Calculated properties

Calculations on Cu incorporated on the Cd sublattice in Pb₂CdSnSe₄ in P2/m (1 out of 4) with r2SCAN (remark: doubtful: a label or description may not fit the structure that was computed) yield a mean dopant–neighbour distance over the 6 closest atoms of 2.829 Å.